## trigonal Tl<sub>2</sub>Hf<sub>5</sub>Se<sub>8</sub>Br<sub>6</sub> (P-3)
HSE06, on r2SCAN+rVV10's cells results
ΔE<sub>g</sub> (HSE06) at 1% in-plane tensile strain: 147 meV

## tetragonal TaMo (P4/nmm)
r2SCAN results
density of electronic states g(E) within roughly 0.2 eV on either side of the Fermi level: 0.592 states/eV per atom
avg. Fermi velocity v<sub>F</sub>: 7.175 10⁵ m/s
free-carrier plasma energy averaged over all directions: 7.365 eV
intraband plasma energy for polarisation parallel to the basal plane: 7.556 eV
ω<sub>p</sub> ∥ c: 6.966 eV
orientationally averaged ρλ figure of merit: 7.396 10⁻¹⁶ Ω m²